[r²SCAN] AlO6PbTe [P-31c, trigonal]: energy above hull = 43 meV/atom, cohesive energy = 4.57 eV/atom, states at Fermi level = 0.24 per eV per atom, unenhanced Sommerfeld coefficient = 5.04 mJ/(mol K²), density = 6.83 g/cm³, formation energy with spin-orbit coupling = -1.667 eV/atom
[r²SCAN] FeSiV [Amm2, orthorhombic]: energy above hull = 16 meV/atom, cohesive energy = 5.09 eV/atom, states at Fermi level = 0.66 per eV per atom, unenhanced Sommerfeld coefficient = 4.65 mJ/(mol K²), density = 6.10 g/cm³
[r²SCAN] MgPd6Sc5 [Immm, orthorhombic]: energy above hull = 0.0 meV/atom, cohesive energy = 4.75 eV/atom, states at Fermi level = 0.54 per eV per atom, unenhanced Sommerfeld coefficient = 15.1 mJ/(mol K²), density = 6.99 g/cm³
[r2SCAN+rVV10] CeNa3Te6Th2 [C2/m, monoclinic]: energy above hull = 35 meV/atom, cohesive energy = 4.33 eV/atom, states at Fermi level = 0.71 per eV per atom, unenhanced Sommerfeld coefficient = 19.9 mJ/(mol K²), density = 6.14 g/cm³
[r²SCAN] AgAsSr [P-62m, hexagonal]: energy above hull = 48 meV/atom, cohesive energy = 3.39 eV/atom, states at Fermi level = 0.005 per eV per atom, unenhanced Sommerfeld coefficient = 0.033 mJ/(mol K²), density = 6.28 g/cm³
[r²SCAN] Au3Ge2Sr3 [Cmcm, orthorhombic]: energy above hull = 44 meV/atom, cohesive energy = 3.65 eV/atom, states at Fermi level = 0.27 per eV per atom, unenhanced Sommerfeld coefficient = 5.12 mJ/(mol K²), density = 7.62 g/cm³, formation energy with spin-orbit coupling = -0.735 eV/atom
[r2SCAN+rVV10] AgCs2Se6 [P-1, triclinic]: energy above hull = 41 meV/atom, cohesive energy = 2.89 eV/atom, states at Fermi level = 0.21 per eV per atom, unenhanced Sommerfeld coefficient = 4.50 mJ/(mol K²), density = 4.74 g/cm³
[r²SCAN] CuMg3S8Sn2 [Imm2, orthorhombic]: energy above hull = 64 meV/atom, cohesive energy = 3.71 eV/atom, states at Fermi level = 0.36 per eV per atom, unenhanced Sommerfeld coefficient = 11.8 mJ/(mol K²), density = 3.60 g/cm³, formation energy with spin-orbit coupling = -0.913 eV/atom
[r²SCAN] CuInPt [P4/nmm, tetragonal]: energy above hull = 89 meV/atom, cohesive energy = 4.32 eV/atom, states at Fermi level = 0.38 per eV per atom, unenhanced Sommerfeld coefficient = 2.70 mJ/(mol K²), density = 12.35 g/cm³, formation energy with spin-orbit coupling = -0.304 eV/atom
[r2SCAN+U+rVV10] I6MnNa2Tl [R3, rhombohedral]: energy above hull = 79 meV/atom, states at Fermi level = 0.12 per eV per atom, unenhanced Sommerfeld coefficient = 2.8 mJ/(mol K²), density = 4.84 g/cm³, formation energy with spin-orbit coupling = -0.895 eV/atom
[r²SCAN] Mg5Pt4Y9 [P4/mmm, tetragonal]: energy above hull = 4 meV/atom, cohesive energy = 4.51 eV/atom, states at Fermi level = 0.75 per eV per atom, unenhanced Sommerfeld coefficient = 31.9 mJ/(mol K²), density = 6.19 g/cm³, formation energy with spin-orbit coupling = -0.699 eV/atom
[r²SCAN] Au4Mg5Zn2 [C2/m, monoclinic]: energy above hull = 89 meV/atom, cohesive energy = 2.69 eV/atom, states at Fermi level = 0.23 per eV per atom, unenhanced Sommerfeld coefficient = 5.9 mJ/(mol K²), density = 9.00 g/cm³, formation energy with spin-orbit coupling = -0.412 eV/atom